First-principles data

A Sb substitutional on Si (Sb_Si) in V3Mo3Si2 (R32) (1 in every 8 substituted) was studied in r2SCAN+D3(BJ), where its D(E) averaged from about 0.4 eV below to about 0.4 eV above E_F equals 0.454 states/eV per atom. Within r2SCAN+U+rVV10 shifted to the HSE06 gap, β-K2SO4-type Rb2CoCl4 is found to have a photon energy at which the direct absorption coefficient reaches 1 μm⁻¹ of 4.63 eV, a computed onset energy in excess of the band gap E_g of 0.09 eV, a photon energy at which the direct absorption coefficient reaches 10 μm⁻¹ of 4.88 eV, a direct absorption coefficient at 589 nm of 0.00 per μm and an ideal solar conversion efficiency of a 0.5 micron thick PV cell without phonon-assisted absorption of 0.0 %. Li4PdCrO6 (C2) was studied in r²SCAN, where its magnetic moment equals 0.2 μB/atom. Within r²SCAN, Ba3HfRu2O9 (P63/mmc) (remark: has imaginary modes; without LO-TO splitting) is found to have a highest optical phonon frequency at Γ of 791 1/cm.